Calculated properties

According to PBEsol, LiCuS (#216) has a conventional cell volume (Z = 4) of 164.9 Å³.

According to HSE06, SrCdInSbO6 (#146) has a volume of the unit cell (hexagonal axes) of 416.4 Å³ and a number of formula units Z of 3.

At the RPBE level, Nd3Ni13B2 (#191) shows a unit cell volume of 247.7 Å³, a number of atoms in the cell of 18 and a volume per atom of 13.76 Å³.

At the r2SCAN level, NaCrH4 (#4) shows a volume of the conventional unit cell (Z = 2) of 117.8 Å³ and a volume per atom of 9.820 Å³.

According to r2SCAN, Sn8Si4TeSe5S10 (#1) has a volume of the unit cell of 757.7 Å³ and a number of formula units Z of 1.

At the r2SCAN level, PbB2S4 (#14) shows a cell volume V (28 atoms) of 534.5 Å³.

At the r²SCAN+U level, NiSiO4 (#1) shows a unit cell volume of 870.5 Å³ and a number of atoms in the cell of 72.

At the r²SCAN+rVV10 level, LaPtIn (#189) shows a unit cell volume (9 atoms) of 212.8 Å³.

According to r2SCAN, BaCa6O(PO4)4 (#166) has a unit-cell volume (hexagonal axes, 84 atoms) of 1092 Å³ and a volume per atom of 13.00 Å³.

According to PBEsol, BaW2O6 (#12) has a unit-cell volume of 269.3 Å³ and a number of formula units Z of 2.

According to r2SCAN, Cr3NiB6 (#38) has a conventional cell volume of 159.0 Å³ and a number of atoms in the cell of 20.

At the PBEsol level, hcp Al (#194) shows a unit cell volume (2 atoms) of 32.56 Å³.

At the PBEsol level, Sc3Ru2Al (#123) shows a volume of the unit cell (Z = 1) of 101.8 Å³.

At the PET-OMat-S (machine-learned potential) level, In2GeF6 (#12) shows a unit cell volume of 333.4 Å³ and a number of atoms in the cell of 18.

According to PBEsol, HgCd3S3Te (#160) has a volume of the unit cell (hexagonal axes) of 650.3 Å³, a number of atoms in the cell of 24 and a volume per atom of 27.10 Å³.

According to r2SCAN, Pd3(AsO4)2 (#2) has a conventional cell volume (13 atoms) of 185.1 Å³.

At the PBEsol level, NaTaO3 (#161) shows a volume of the unit cell (hexagonal axes, Z = 6) of 356.6 Å³.

According to r²SCAN+D3(BJ), C24H20Si (P-421c) has a cell volume (90 atoms) of 850.5 Å³.

According to r2SCAN, La2RuH6 (Fm-3m) has a unit cell volume of 426.2 Å³, a number of atoms in the cell of 36 and a volume per atom of 11.84 Å³.

According to SevenNet-0 (machine-learned potential), Mg2HfGeO6 (R3) has a unit cell volume (hexagonal axes) of 327.3 Å³, a number of formula units Z of 3 and a volume per atom of 10.91 Å³.

At the PBEsol level, MgSc2S4 (#227) shows a cell volume V of 1183 Å³ and a number of formula units Z of 8.

At the r2SCAN level, Ta4InTe4Se4 (F-43m) shows a unit cell volume of 1377 Å³ and a number of formula units Z of 4.

At the PBEsol level, HfGeSiO6 (#3) shows a unit cell volume (Z = 1) of 162.1 Å³ and a volume per atom of 18.01 Å³.

At the r²SCAN+rVV10 level, Sn3Se2S4 (#164) shows a volume of the unit cell of 217.2 Å³ and a number of formula units Z of 1.

At the r²SCAN+D3(BJ) level, CsRb3P2Br10 (#25) shows a unit-cell volume (16 atoms) of 566.1 Å³ and a volume per atom of 35.38 Å³.

According to r2SCAN, KSr3Zn2 (#99) has a conventional cell volume (Z = 1) of 237.6 Å³.

According to PBEsol, Ag2CuAsSe4 (#42) has a unit-cell volume of 760.0 Å³ and a number of formula units Z of 4.

According to EAM (force field), NiAu3Al8 (#221) has a volume of the unit cell (12 atoms) of 228.3 Å³.

At the PBEsol level, HoIn (#221) shows a unit cell volume of 49.86 Å³ and a number of formula units Z of 1.

At the SevenNet-0 (machine-learned potential) level, AlCoNiCu (#47) (remark: doubtful: it relaxed to a cell whose proportions differ from the given one's by over 8%) shows a cell volume V (4 atoms) of 46.37 Å³.

At the HSE06+D3(BJ) level, CdBi2S4 (#166) shows a cell volume V (hexagonal axes, Z = 3) of 486.4 Å³.

At the PBEsol level, Cs2CaICl3 (#71) shows a unit cell volume (Z = 2) of 555.9 Å³.